Simulation summary

K₂CdThS₄ in P2/m by PBEsol -> low-frequency dielectric constant 14.7
YPt₄ZnAl₂ in R-3m by r²SCAN -> interband contribution to ε2 at 3 eV 8.7, interband contribution to ε2 at 5 eV 6.6
Y₂FeGa in P4/mmm by r²SCAN -> λ_dip (reflectance) 740 nm, reflectivity at the dip wavelength 45 %
Mg₂Y₆Ga₃Si in I4mm, -0.8% biaxial strain in the (001) plane by PBEsol -> N(E) within ~0.4 eV of EF 0.664 states/eV per atom, elastic strain energy 0.553 meV per atom, average in-plane normal stress (+ tensile, − compressive) -0.477 GPa
Rb2ReI2Br4 in I4/m by r2SCAN+rVV10 -> energy offset ΔE to the next same-spin valence band 0.11 eV
PbZnS₂ in R-3m by RPA@r2SCAN -> E_form -0.71 eV atom⁻¹
LiCe₃S₆ in Cmc2₁ by r²SCAN -> electron effective mass me* along the a direction 18 mₑ
SrAu2Ga2 in P4/nmm by PBEsol -> cell volume per atom 20.9 A^3/atom